DFT results

Formula, Symmetry, System, Functional, Remark, Result, measured
tetragonal BaMgPt, "P4/nmm, No. 129", -, DFT (r2SCAN), -, number of 5p electrons per barium atom in filled states 6.0; band center ε_5p − EF of occupied Ba states -14.18 eV; number of 5d electrons per platinum atom in filled states 9.5; band center ε_5d − EF of occupied Pt states -3.10 eV, -
hexagonal Y₁₀In₃Sn₃ (0001) surface, "P6̄2m, No. 189", 2 Y termination above Y₃In₃, DFT (r2SCAN), -, E_vac − EF 2.39 eV, -
melt-quenched amorphous Sc₁₃.₆Hf₁₂.₉Zr₁₀.₃O₅₅.₆N₇.₆, -, -, r2SCAN+rVV10, a learned potential made the glass, harmonic lattice specific heat CV at 500 K 0.460 J/g·K; harmonic lattice specific heat CV at 600 K 0.475 J/g·K, -
orthorhombic In₆P₅As, "Pmm2, No. 25", -, hybrid DFT (HSE06), -, theoretical max. energy gap near EF 1.185 eV; theoretical highest occupied to lowest unoccupied eigenvalue gap 1.185 eV, -
WMoSe2S2, P-6m2, "W vacancy, in the growth that favours it most", r2SCAN+rVV10 with HSE06 band edges, further charges may be stable, "defect formation energy ΔHD,q (q = -1, EF = EV) 4.93 eV; defect formation energy ΔHD,q (q = -2, EF = EV) 5.53 eV; defect formation energy ΔHD,q (q = -3, EF = EV) 6.99 eV; defect formation energy ΔHD,q (q = -4, EF = EV) 8.92 eV", -
GaN–a-Mg₂Sc₂O₅ interface, -, -, dielectric-dependent PBE0, a learned potential made the glass, theoretical insulator band gap 5.770 eV, -
Si3As4, P-43m, -, hybrid DFT (HSE06), -, theoretical E_gap 0.89 eV, -
tetragonal CrPt₁₂In₃, "P4/mmm, No. 123", -, DFT (r2SCAN), -, largest sphere-integrated spin magnetic moment 2.98 μ_B, -
CaCu5-type LaNi5, P6/mmm, -, r2SCAN0, -, E_f -0.23 eV/atom, formation enthalpy -158.9 kJ/mol (298 K)
Cs3GdSb2O6, P-3m1, at 300 K, DFT (r2SCAN), -, v_median of heat carriers along the axis of largest κ 1.7 km/s; median relaxation time τ of the heat carriers in the direction of maximum thermal conductivity 18 ps, -
tetragonal RuPd, "P4/nmm, No. 129", -, revTPSS, -, theoretical E_gap 0.00 eV, -
monoclinic Sc₂IrGe₃, "Cm, No. 8", -, DFT (r2SCAN), -, number of 4p electrons per germanium atom in filled states 2.9; band center ε_4p − EF of occupied Ge states -3.84 eV, -